Simulation summary

* copper gold germanide Cu2AuGe4 (C2/m, #12): r²SCAN real permittivity ε′ at 633 nm -20, imaginary part of the dielectric constant at a wavelength of 633 nm 28